Simulation summary

O on Bi's site in BaMg5Bi4 in P-3m1 (site 2d at 1/3 2/3 0.4, in the growth that favours it most) was studied in r²SCAN+rVV10 with HSE06 band edges, where its formation energy (charge +1, Fermi level at VBM) equals 1.92 eV, its formation energy (charge 0, Fermi level at VBM) equals 2.40 eV and its formation energy (charge -1, Fermi level at VBM) equals 2.99 eV.